Computed values

Compound	Symmetry	Case	Functional	Reflectivity at 589 nm [%]	Refractive index at 589 nm	Extinction coefficient at 589 nm	Refractive index at 193 nm	Extinction coefficient at 193 nm
NiAu$_{2}$	Cmmm	Cmmm ordered phase	DFT (r2SCAN)	62.68	2.558	3.842	1.432	1.603